Computed values

With DFT-r2SCAN, we obtain for GaReO5 (P212121) a volume of the unit cell (Z = 4) of 463.4 Å³. Calculations on monoclinic Co3 Ni1 Si8 (C2/m, No. 12) with DFT-PBEsol yield a cell volume V of 301.5 Å³ and a number of formula units Z of 2. Calculations on orthorhombic Ag1 Nb1 Se3 (Cmcm, No. 63) with DFT-r2SCAN yield a conventional cell volume (Z = 4) of 428.8 Å³. Calculations on Au2InGa2 (P63/mmc) with optB86b-vdW yield a unit cell volume of 204.5 Å³ and a number of atoms in the cell of 10. With r²SCAN+rVV10, we obtain for monoclinic Cs3 Er2 Ho1 Te6 (C2/m, No. 12) a unit cell volume (24 atoms) of 915.8 Å³. Calculations on orthorhombic perovskite lanthanum indate with MACE-MPA-0 (machine-learned potential) yield a cell volume (Z = 4) of 288.1 Å³. Calculations on hexagonal Ge2 Mn2 Ni1 (P-6m2, No. 187) with DFT-r2SCAN yield a volume of the conventional unit cell of 73.85 Å³ and a number of formula units Z of 1. With TM, we obtain for tetragonal Gd1 N1 Sc2 Zn1 (P4/mmm, No. 123) a unit cell volume (Z = 1) of 92.69 Å³ and a volume per atom of 18.54 Å³. With DFT-HSE06, we obtain for orthorhombic Fe1 Mn2 Ni1 (Pmm2, No. 25) a volume of the unit cell (4 atoms) of 40.07 Å³. With rev-vdW-DF2, we obtain for rhombohedral Cl3 Ge1 I3 Tl2 (R3m, No. 160) a cell volume (hexagonal axes, Z = 3) of 877.9 Å³ and a volume per atom of 32.51 Å³. With PET-OMat-S (machine-learned potential), we obtain for cubic Re3 Si1 (Pm-3n, No. 223) a volume of the unit cell of 116.5 Å³ and a number of atoms in the cell of 8. With DFT-PBEsol, we obtain for HfZrPd2Ge2 (Pmn21) a unit-cell volume of 199.0 Å³, a number of formula units Z of 2 and a volume per atom of 16.59 Å³. With DFT-PBEsol, we obtain for Au2Sb (P4/nmm) a unit-cell volume (Z = 2) of 121.0 Å³. With PET-OMat-S (machine-learned potential), we obtain for tetragonal Au2 Mn1 Pt1 (P4/mmm, No. 123) (remark: not the ground state) a cell volume (Z = 1) of 65.83 Å³ and a volume per atom of 16.46 Å³. With r²SCAN+rVV10, we obtain for monoclinic Br6 Cl26 Mg15 Os1 (C2/m, No. 12) a unit cell volume (Z = 2) of 2184 Å³ and a volume per atom of 22.75 Å³. Calculations on tetragonal Ba4 Cu1 O5 (I4/m, No. 87) with DFT-PBEsol yield a unit cell volume of 367.2 Å³, a number of formula units Z of 2 and a volume per atom of 18.36 Å³. With DFT-r2SCAN, we obtain for rhombohedral Ni3 Si1 V2 (R-3m, No. 166) a unit cell volume (hexagonal axes, 18 atoms) of 211.5 Å³. Calculations on orthorhombic Cu2 S4 Sn1 Tl2 (Ibam, No. 72) with DFT-HSE06 yield a volume of the unit cell of 844.6 Å³, a number of atoms in the cell of 36 and a volume per atom of 23.46 Å³. With DFT-HSE06, we obtain for Ca4N4SeS (C2) a conventional cell volume (20 atoms) of 376.9 Å³. Calculations on orthorhombic Pb4 S3 Se2 Sn1 (Imm2, No. 44) with DFT-r2SCAN yield a cell volume of 547.8 Å³ and a number of formula units Z of 2. Calculations on Ni3Ti-type ZrPd₃ with PBE0 yield a unit cell volume of 254.7 Å³ and a number of atoms in the cell of 16. Calculations on tetragonal As1 Pt8 Sc2 (P4/mmm, No. 123) with DFT-r2SCAN yield a unit cell volume (Z = 1) of 177.1 Å³. With DFT-r2SCAN, we obtain for tetragonal Cu2 Ir1 (I4/mmm, No. 139) a volume of the conventional unit cell (Z = 2) of 75.25 Å³. With DFT-PBEsol, we obtain for orthorhombic Al3 Cu1 Pt4 (Pmmm, No. 47) a cell volume V (Z = 1) of 111.9 Å³. Calculations on monoclinic As4 Li6 Lu1 Y1 (C2/m, No. 12) with r²SCAN+D3(BJ) yield a cell volume V of 400.3 Å³ and a number of formula units Z of 2. Calculations on olivine-type Ca₂SiSe₄ with r²SCAN+rVV10 yield a cell volume V of 780.6 Å³ and a number of atoms in the cell of 28. Calculations on cubic Pr1 Pt2 (Fd-3m, No. 227) with vdW-DF-cx yield a unit-cell volume (Z = 8) of 463.4 Å³ and a volume per atom of 19.31 Å³. With BLYP, we obtain for WZ aluminum arsenide a unit cell volume (Z = 2) of 97.38 Å³. Calculations on rhombohedral Ge1 Si3 (R3m, No. 160) with DFT-PBEsol yield a unit cell volume (hexagonal axes) of 247.7 Å³ and a number of formula units Z of 3. With r²SCAN+rVV10, we obtain for monoclinic Be1 Cl1 N3 (P2/c, No. 13) a cell volume (Z = 2) of 144.4 Å³ and a volume per atom of 14.44 Å³. With PET-OMat-S (machine-learned potential), we obtain for tetragonal Au2 Pt1 Zn1 (P4mm, No. 99) a unit cell volume of 65.28 Å³, a number of atoms in the cell of 4 and a volume per atom of 16.32 Å³. Calculations on SnHgSe2 (P63mc) with r²SCAN+rVV10 yield a cell volume V of 233.4 Å³ and a number of atoms in the cell of 8.